First-principles data

La2PdZnO6 (space group R-3, #148); r2SCAN; conventional cell volume (hexagonal axes, Z = 3) 371.5 Å³